Y<sub>4</sub>SiBiSe<sub>2</sub> (space group P2/m)
functional: r²SCAN+rVV10
calculated band gap: 0.0 eV

La<sub>3</sub>ONTe<sub>2</sub> (space group Pnma)
functional: HSE06
calculated band gap: 2.0 eV

Hf<sub>3</sub>Pt<sub>2</sub>NiAl<sub>3</sub> intermetallic (space group P-62m), +2.4% uniaxial deformation along [0001]
functional: AM05+SOC
calculated band gap: 0.0 eV

Ta<sub>3</sub>WO<sub>8</sub> (tantalum tungsten oxide) (space group I4/mmm)
functional: HSE06
calculated band gap: 0.0 eV

ScSe2 (space group C2/m)
functional: HSE06
calculated band gap: 0.9 eV

rhombohedral Se (space group R-3)
functional: rSCAN
calculated band gap: 1.7 eV
expt.: band gap = 1.9 eV (rhombohedral (Se6 rings))

ScBiO<sub>3</sub> (scandium bismuth oxide) (space group Cc), -0.75% uniaxial deformation along [001]
functional: HSE06
calculated band gap: 3.7 eV

ScTiCoNi (space group F-43m)
functional: r²SCAN
calculated band gap: 0.0 eV

Sc3CoPb3Ge2 (space group P-62m), on the lattice of Sc3CoGa3Ge2
functional: HSE06
calculated band gap: 0.0 eV

AcNiRuO<sub>6</sub> (actinium nickel ruthenium oxide) (space group P312)
functional: HSE06
calculated band gap: 2.2 eV

RbAlS<sub>2</sub>O<sub>8</sub> (space group P-3m1)
functional: HSE06
calculated band gap: 7.7 eV

Rb3AgBe2F8 (space group P-3m1)
functional: HSE06
calculated band gap: 5.9 eV

HfGe<sub>3</sub>O<sub>8</sub> (space group Cc)
functional: optPBE-vdW
calculated band gap: 2.6 eV

H<sub>4</sub>O<sub>5</sub>S (space group P2<sub>1</sub>2<sub>1</sub>2<sub>1</sub>)
functional: HSE06
calculated band gap: 8.0 eV

Na3Mn4F12 (space group Im-3)
functional: r²SCAN+U
calculated band gap: 0.0 eV

Rb<sub>3</sub>YF<sub>6</sub> (rubidium yttrium fluoride) (space group I4/mmm)
functional: HSE06
calculated band gap: 7.0 eV

NaNbN<sub>2</sub> (sodium niobium nitride) (space group Pna2<sub>1</sub>)
functional: HSE06
calculated band gap: 3.3 eV

Cd<sub>2</sub>Sn<sub>2</sub>SeTe<sub>3</sub> (space group I4/mmm)
functional: HSE06
calculated band gap: 0.0 eV

CuMg<sub>4</sub>O<sub>5</sub> (copper magnesium oxide) (space group C2/m)
functional: r²SCAN+U
calculated band gap: 2.1 eV

Mg<sub>2</sub>BaPAs (space group P3m1)
functional: M08-HX
calculated band gap: 3.6 eV

MgTi<sub>4</sub>Te<sub>8</sub> (magnesium titanium telluride) (space group R-3m)
functional: r²SCAN+rVV10
calculated band gap: 0.0 eV

Pd<sub>10</sub>InHgSe<sub>2</sub> (palladium indium mercury selenide) (space group I4/mmm), +2% isotropic strain within the (001) plane
functional: MS2
calculated band gap: 0.0 eV

KAsZr<sub>2</sub>O<sub>6</sub> (space group Amm2), 6 GPa
functional: WC
calculated band gap: 3.1 eV

PbCd<sub>2</sub>ZnSe<sub>4</sub> (lead cadmium zinc selenide) (space group P1)
functional: B1WC
calculated band gap: 1.9 eV